Simulation summary

We ran r2SCAN on CoGe in P-62m and found that its volume is 13.5 Å³ per atom.

We ran PBE on ScIrSi3 in I4mm and found that its volume is 16.6 Å³ per atom.